Computed values

hessite (Ag₂Te) by r2SCAN meta-GGA -> opaque-surface solar absorptance α_sol 59 %, daylight transmittance of a 10 nm film 29 %, width of the hyperbolic region 0.00 eV, interband ε2 averaged over 800–2500 nm 4.5
CuPS (space group Pnma) by r2SCAN meta-GGA -> opaque-surface solar absorptance α_sol 66 %, daylight transmittance of a 10 nm film 48 %, width of the hyperbolic region 0.00 eV, interband ε2 averaged over 800–2500 nm 2.2
Cd2OS (space group P3m1) by r2SCAN meta-GGA -> opaque-surface solar absorptance α_sol 83 %, daylight transmittance of a 10 nm film 80 %, width of the hyperbolic region 0.00 eV, interband ε2 averaged over 800–2500 nm 1.5
Sc₄Ge₃ (space group I4̄3d) by r2SCAN meta-GGA -> opaque-surface solar absorptance α_sol 48 %, daylight transmittance of a 10 nm film 26 %, interband ε2 averaged over 800–2500 nm 29
Sr₃Al₂Sn₃ (space group Cmcm) by r2SCAN meta-GGA -> opaque-surface solar absorptance α_sol 51 %, daylight transmittance of a 10 nm film 21 %, width of the hyperbolic region 0.00 eV, interband ε2 averaged over 800–2500 nm 22
FrAu (space group Cmcm) by r2SCAN meta-GGA -> opaque-surface solar absorptance α_sol 71 %, daylight transmittance of a 10 nm film 52 %, width of the hyperbolic region 0.00 eV, interband ε2 averaged over 800–2500 nm 4.6
SrSn2Se4 (space group Cmcm) by r²SCAN+rVV10 -> opaque-surface solar absorptance α_sol 65 %, daylight transmittance of a 10 nm film 48 %, width of the hyperbolic region 0.00 eV, interband ε2 averaged over 800–2500 nm 8.8
Ba₅Ga₅As (space group P6̄m2) by r2SCAN meta-GGA -> opaque-surface solar absorptance α_sol 49 %, daylight transmittance of a 10 nm film 27 %, width of the hyperbolic region 0.00 eV, interband ε2 averaged over 800–2500 nm 20